r2SCAN+rVV10 predicts that C₁₄H₁₀O₆U (No. 12) has a carbon 2p occupation number per atom of 2.7, a normalized first moment of the occupied C 2p projected density of states about the VBM of -4.27 eV, an oxygen 2p occupation number per atom of 4.5 and a normalized first moment of the occupied O 2p projected density of states about the VBM of -3.34 eV. r2SCAN meta-GGA predicts that Li2YMnSe4 (P2/m) has a Js of 0.28 T and a spin polarisation at the Fermi level of 100 %. r2SCAN meta-GGA gives rhombohedral La₂Ni₇ a D_calc of 8.66 g/cm3, a ΔE vs. competing phases of -1 meV atom⁻¹, a cohesive energy per atom of 4.75 eV/atom and an electronic density of states at the Fermi level N(EF) of 0.66 per eV per atom. In the lab, La2Ni7 (Ce2Ni7 type, P63/mmc) shows a density of 8.345 g/cm³ (single crystal, 293 K, X-ray density, single-crystal X-ray diffraction). r2SCAN meta-GGA gives BiAlGeO₅ (No. 55) a mean atoms-in-molecules (AIM) basin volume for Bi of 16.2 Å^3, a mean atoms-in-molecules (AIM) basin volume for Al of 3.2 Å^3, a mean atoms-in-molecules (AIM) basin volume for Ge of 7.2 Å^3 and a mean atoms-in-molecules (AIM) basin volume for O of 12.6 Å^3.